First-principles data

compound	space group	method	result
ordered Ba0.5Sr0.5Cd2ZnAg	Amm2	HISS	cell volume (20 atoms) 511.8 Å³
AlGa2Tl2As5	R3m	r2SCAN+SOC	unit cell volume (hexagonal axes) 769.0 Å³; number of formula units Z 3
GeSnSSe	P4/mmm	MACE-MPA-0 (machine-learned potential)	unit-cell volume 96.02 Å³; number of formula units Z 1
ordered Cd0.5Hg0.5S0.25Se0.75	Pm	r²SCAN	conventional cell volume 226.5 Å³; number of atoms in the cell 8
Ga4InN5	Immm	r2SCAN+D3(BJ)	unit cell volume (20 atoms) 199.3 Å³
LaCsO2	P6_3/mmc	PBEsol	unit cell volume (Z = 2) 164.0 Å³; volume per atom 20.50 Å³
InCa2Li	Fm-3m	r²SCAN	volume of the conventional unit cell (16 atoms) 460.0 Å³
ordered Hf2.5Zr0.5ZnO	Amm2	PET-OMAD-S (machine-learned potential)	volume of the conventional unit cell (20 atoms) 318.7 Å³; volume per atom 15.94 Å³
TiVMoIr	F-43m	rMS-RPBEl	unit cell volume 231.1 Å³; number of formula units Z 4; volume per atom 14.45 Å³
InZnON	Pca2_1	HSE06	unit cell volume (16 atoms) 219.4 Å³
ordered Al0.75In0.25Sb0.25As0.75	R3m	MACE-MPA-0 (machine-learned potential)	unit cell volume (hexagonal axes) 629.9 Å³; number of atoms in the cell 24; volume per atom 26.25 Å³
B31 NiSi	-	PET-OMat-S (machine-learned potential)	unit cell volume 96.93 Å³; number of formula units Z 4
CaGeO3 perovskite	Pnma	PBE	volume of the conventional unit cell (Z = 4) 215.8 Å³
LuCs3Cl6	R-3c	PBE	unit cell volume (hexagonal axes) 2445 Å³; number of atoms in the cell 60
Zn5La	F-43m	r²SCAN	volume of the conventional unit cell 442.4 Å³; number of atoms in the cell 24; volume per atom 18.43 Å³
ordered In0.625Al0.25Ga0.125N	Cm	r2SCAN+rVV10	unit cell volume (32 atoms) 432.2 Å³; volume per atom 13.51 Å³
InGaAs2	Pmc2_1	HSE06	cell volume V 204.5 Å³; number of formula units Z 2
La6AsO12	R-3	r²SCAN	volume of the conventional unit cell (hexagonal axes, 57 atoms) 900.0 Å³; volume per atom 15.79 Å³
SrB2O5H2	P2_1	r2SCAN+rVV10	cell volume (Z = 2) 172.4 Å³
CaGeF4	P4/nmm	PBE+D3(BJ)	unit cell volume 166.0 Å³; number of atoms in the cell 12; volume per atom 13.84 Å³
Ir4HfY3	P4/mmm	r²SCAN	volume of the unit cell (Z = 1) 154.5 Å³
Nb5TaTe4	P4mm	r2SCAN+rVV10	unit-cell volume 225.7 Å³; number of formula units Z 1
CsKH4	P1	r²SCAN	unit cell volume 263.2 Å³; number of formula units Z 2; volume per atom 21.93 Å³
NaMg2Zr5N4	P-3m1	r²SCAN	volume of the conventional unit cell (Z = 1) 196.8 Å³; volume per atom 16.40 Å³
TlTeH	P-1	r2SCAN+rVV10	unit cell volume (6 atoms) 177.9 Å³
NbCoO4	C2/m	PET-MAD-S 1.6 (machine-learned potential)	volume of the unit cell 281.7 Å³; number of formula units Z 4
LuCl3	Pmmn	optPBE-vdW	volume of the conventional unit cell (Z = 2) 220.3 Å³; volume per atom 27.53 Å³
ZrAgAl	P-6m2	PET-OMAD-S (machine-learned potential)	volume of the conventional unit cell (Z = 1) 54.41 Å³
Bi2Ge3O9	P6_3/m	r²SCAN	volume of the unit cell (Z = 2) 420.6 Å³
double perovskite Ba2MgWO6	Fm-3m	r²SCAN	volume of the unit cell 534.0 Å³; number of atoms in the cell 40
Pd7GeSi6	P4/mmm	PBEsol	unit cell volume 198.1 Å³; number of formula units Z 1; volume per atom 14.15 Å³
As2S3	P2_1/m	r2SCAN+D4	unit-cell volume 222.4 Å³; number of atoms in the cell 10